First-principles data

1. titanium indium nitride Ti₆In₂N in Fm-3m, (111) surface, d_slab = 19.1 Å: vdW-DF-cx N(E) within ~0.2 eV of EF 1.321 states/eV per atom
2. As1 Cl1 Cu2 O4 in P2₁/m: HSE largest absolute integrated magnetization in any Cu atomic sphere 0.76 Bohr magnetons
3. ilmenite-type MgSnO3 in R-3: r2SCAN with spin–orbit coupling valence-band spin splitting 0.00 meV, valence-band spin-splitting coefficient α 0.00 eV Å, SOC-induced conduction-band spin splitting 0.00 meV, CB spin-splitting coefficient α 0.00 eV Å
4. B0.967Ga0.033P in P63mc, random alloy: r²SCAN heat of formation -0.44 eV per atom
5. Mg2 S1 Se1 in P-4m2, +0.5% isotropic strain within the (100) plane: r²SCAN min. optical phonon freq. at Γ (imag. as negative) 108.5 cm-1, orientation-averaged phonon thermal conductivity at 300 K 20.85 W/mK, κph(300 K) perpendicular to the c axis 22.38 W/mK, lattice contribution to the c-axis thermal conductivity at 300 K 17.77 W/mK, average lattice thermal conductivity of the isotopically pure crystal at 300 K 22.34 W/mK
6. lithium holmium erbium selenide Li₃HoEr₂Se₆ in C2/m: r²SCAN (remark: 4f levels left out) distance to the convex hull 0.0 meV per atom, crystallographic density Dx 6.06 g/cm3
7. Ti₃PtGa₂ intermetallic in P4/mmm: r²SCAN optical reflectivity R at 450 nm 48 %, optical reflectivity R at 550 nm 52 %, optical reflectivity R at 633 nm 54 %, optical reflectivity R at 650 nm 54 %
8. Ge3 Si1 Sn6 in R3m: GGA-PBEsol mean atomic volume 29.5 Å3/atom
9. In5Sn4Bi2 in C2/m: r²SCAN heat of formation 0.09 eV per atom
10. Mg1 Pb1 S4 Sn1 Zn1 in P2/m, uniaxial [010] strain of +2.4%, laterally clamped: SCAN0 theoretical E_gap 1.33 eV
11. cesium sodium sulfide CsNaS₂ in Imm2: HSE theoretical minimum vertical band gap 2.739 eV
12. (001) As1 Ge1 Ni5 surface in P4/mmm, sites: 1: RPA, on RPBE's structures E_ads(H) from the RPA -0.62 eV, E_ads(N) from the RPA -0.45 eV, adsorption energy difference (H minus N) in the random phase approximation -0.17 eV
13. tetragonal BaTe₂(101)/orthorhombic PbZrO₃(011) interface: r2SCAN+rVV10 work of separation 0.96 J/m2, minimum interfacial distance 2.46 angstrom, interface dipole potential -0.90 eV
14. C1 Cu1 Li1 O3 in Ibca: r²SCAN magnetic moment per atom 0.00 μB per atom
15. LaMnTiSn₂ intermetallic in I-4m2: r²SCAN (remark: doubtful) magnetic moment per atom 0.44 μB per atom
16. MnPdCu4 in C2/m: r²SCAN volume dependence of the magnetic moment, ∂ln m/∂ln V 0.24, incompressibility K 150 GPa